MoCrC2 (space group P-3m1, No. 164) by GGA-PBE -> cell volume V 37.96 Å³, number of atoms in the cell 4, volume per atom 9.491 Å³
TaPt5 (space group C2/m, No. 12) by r²SCAN+SOC -> unit cell volume 185.9 Å³, number of formula units Z 2, volume per atom 15.49 Å³